ThRu3B2 in P6/mmm | r²SCAN | total magnetic moment per formula unit: 0.00 μB
CLa₂Y in P-3m1 | r²SCAN | total spin moment: 0.00 μB per formula unit
Co₇Ga₆Zr₄ in Im-3m | r²SCAN | net magnetic moment: 0.00 μB/formula unit
KGd3S4F2 in P-3m1 | r2SCAN+rVV10 (remark: the magnetic order is undecided) | magnetic moment: 21.0 μB per formula unit
GdNiO₃ in Pnma | r²SCAN | total spin moment: 8.0 μB per formula unit
Ge₃Sn₇ in P-1 | r²SCAN | magnetic moment per formula unit: 0.00 μB
Cl₄MgRa in I4₁/a | r2SCAN+rVV10 | total magnetization per formula unit: 0.00 μB
isoferroplatinum (FePt₃) | GGA-PBEsol (remark: other calculations of this phase find no net moment) | magnetic moment: 4.25 μB/formula unit
Ge₂Ni₂U in I4/mmm | r²SCAN | total spin moment: 0.00 μB/formula unit
CuNb₈Ti₂ in I4/mmm | r²SCAN | magnetic moment per formula unit: 0.00 μB
CoCu₂Se₄Ti in I-42m | r²SCAN (remark: another spin order may be lower) | total magnetic moment: 3.00 μB per formula unit
CuLi₂Sn₃Y₃ in Amm2 | r²SCAN | net moment: 0.00 μB/formula unit
CuP₂U in P4/nmm | HSE (remark: another spin order may be lower) | net moment per formula unit: 2.06 μB
LiMg2Co5Ge2 in R-3m | r²SCAN | magnetic moment: 0.00 μB/formula unit
AcGe₂Ru₂ in I4/mmm | r²SCAN | net magnetic moment: 0.00 μB per formula unit
CLa₁₁Ru₃₆Si₂₃Y in Amm2 | r²SCAN | total magnetic moment per formula unit: 0.00 μB
B₄Be₂Ti₄Zn in Cmmm | GGA-PBEsol | total spin moment: 0.00 μB per formula unit
KCoNiF6 in Imma | r²SCAN (remark: another spin order may be lower) | total magnetic moment: 2.02 μB/formula unit
Rb2DyCuCl6 in Fm-3m | GGA-PBEsol (remark: another spin order may be lower) | magnetic moment per formula unit: 5.0 μB
InK₂LiSb₂ in Ibam | r2SCAN+rVV10 | net moment: 0.00 μB/formula unit
B₄Be₂Hf₃ in C2/m | r²SCAN | magnetic moment per formula unit: 0.00 μB
CdCu₃InZn in R3m | r²SCAN | net moment per formula unit: 0.00 μB
Pb₃Y₅ in P6₃/mcm | revTPSS | magnetic moment per formula unit: 0.00 μB
Fe4Pd in I4/mmm | vdW-DF2 (remark: other calculations of this phase find no net moment) | total spin moment per formula unit: 11.12 μB
Fe₂KSe₂ in C2/m | r2SCAN+rVV10 | magnetic moment: 0.00 μB per formula unit
H₂O₆Sc₂SeY₂ in Cmmm | vdW-DF-cx | net moment per formula unit: 0.00 μB
MnNiO₆Pt₂ in Pbam | PBE+U | total magnetic moment: 0.00 μB per formula unit
AsK₂Na in Cmcm | HSE | net moment: 0.00 μB/formula unit
FeGaMn₂ in F-43m | HSE12 (remark: another spin order may be lower) | total magnetic moment per formula unit: 11.56 μB
Cl₁₂Fe₃Tl₄ in I4/m | r2SCAN+U+rVV10 | total magnetic moment: 0.00 μB/formula unit
BrCsFI in P4mm | r2SCAN+rVV10 | total magnetization per formula unit: 0.00 μB
CrCs₂O₄ in P2₁/m | r²SCAN | magnetic moment per formula unit: 0.00 μB